First-principles data

## B$_{4}$FeTa (P6/mmm)
DFT-r2SCAN results
formation energy: -0.36 eV per atom

## Cr$_{3}$Cu$_{6}$Mo$_{4}$O$_{24}$Rh (R-3)
r2SCANh results
formation energy: -1.66 eV per atom

## W3Ru5B2 (P4/mbm)
r2SCAN+rVV10 results
formation energy: -0.10 eV per atom

## ordered Sr$_{0.5}$Ca$_{0.5}$O$_{2}$ (C2/m)
DFT-r2SCAN results
formation energy: -2.09 eV per atom

## CdMn$_{6}$V$_{3}$Zn$_{2}$ (Cmmm)
SevenNet-0 (machine-learned potential) results
remark: doubtful: it relaxed to a cell whose proportions differ from the given one's by over 8%
formation energy: 0.03 eV per atom

## AuTa (Cmme)
DFT-PBEsol results
formation energy: -0.12 eV per atom

## pyrite-type osmium(IV) sulfide
revTPSS results
formation energy: -0.29 eV per atom
experiment: formation enthalpy -146 kJ/mol (298 K)

## AlLaRh (Pnma)
DFT-r2SCAN results
formation energy: -0.85 eV per atom

## SnTe5 (C2/m)
r2SCAN+rVV10 results
formation energy: -0.04 eV per atom

## Tl4VCl7 (C2/m)
r2SCAN+U+rVV10 results
formation energy: -1.25 eV per atom

## Br$_{9}$CaHg$_{2}$Rb$_{3}$ (P-3m1)
r2SCAN+rVV10 results
formation energy: -1.45 eV per atom

## Pb3ZrTi2O9 (P4mm)
mBEEF results
formation energy: -2.57 eV per atom

## Ba$_{7}$BiCu$_{2}$ (Cmc2$_{1}$)
r2SCAN+rVV10 results
formation energy: -0.25 eV per atom

## Al$_{2}$Li$_{2}$SeTe$_{3}$ (P3m1)
optB86b-vdW results
remark: doubtful: it includes the strain energy of another functional's geometry
formation energy: -0.14 eV per atom

## CuNiI4 (C2)
r2SCAN+U+rVV10 results
formation energy: -0.14 eV per atom

## BiMn2PaO8 (I-4m2)
r2SCAN+U results
formation energy: -2.18 eV per atom